r2SCAN gives BaMg4AgIn2 (R-3m) an interband ε2 (3 eV) of 10 and an interband ε2 (5 eV) of 1.8.
r2SCAN+rVV10 gives ErOCl (R-3m) (remark: 4f levels left out) an energy above hull of 0.0 meV/atom and a density of 6.53 g/cm³.
r2SCAN+rVV10 shifted to the HSE06 gap gives Na2TlInSe4 (I-4) a refractive index at long wavelengths of 2.39, an electronic permittivity of 5.72, a refractive index at 589 nm of 2.74, a birefringence at long wavelengths of 0.093, a birefringence at 589 nm of 0.044 and an onset of direct absorption at 1 per μm of 1.94 eV.
r2SCAN+rVV10 gives P-4m2 HgCdTe2(100) [zincblende (110)] on Pmc21 ScAlN2(100) [wurtzite (11-20)] a work of separation of 0.70 J/m², a shortest distance across of 2.18 Å and an interface dipole of 1.63 eV.
r2SCAN with the coupling to phonons gives Nb5BeZn2 (I4/mcm) (spin-orbit: if heavy) a Sommerfeld coefficient γ in r2SCAN, with any correction for spin-orbit coupling of 25.18 mJ/(mol K²).
r2SCAN predicts that orthorhombic MgKCl3 has an elastic constant (C11) of 57.7 GPa, an elastic constant (C12) of 25.0 GPa, an elastic constant (C13) of 23.8 GPa, an elastic constant (C22) of 57.2 GPa, an elastic constant (C23) of 26.4 GPa and an elastic constant (C33) of 51.8 GPa.
r2SCAN+rVV10 predicts that cubic GdNaCs2Cl6 (No. 225) has a site moments (Gd) of 6.94 μB.
r2SCAN predicts that tetragonal AlCr5V4 (No. 123) has a net moment of 0.6 μB/atom.